Simulation summary

CuHfKSe3 in #63; the study of doping limits (r²SCAN, against HSE06's band edges); p-type doping limit above the valence-band top -0.72 eV; n-type doping limit below the conduction-band bottom 0.18 eV
ordered Sr0.5Ca0.5O in #166; the study of doping limits (r²SCAN, against HSE06's band edges); p-type doping limit above the valence-band top 0.11 eV; n-type doping limit below the conduction-band bottom -0.06 eV
AsIn2Se in #164; the study of doping limits (r²SCAN+rVV10, against HSE06's band edges); p-type doping limit above the valence-band top 0.46 eV; n-type doping limit below the conduction-band bottom -0.46 eV
GaKSb4Se12Si2 in #112; the study of doping limits (r²SCAN+rVV10, against HSE06's band edges); p-type doping limit above the valence-band top 1.11 eV; n-type doping limit below the conduction-band bottom 0.84 eV; lower doping limit 0.84 eV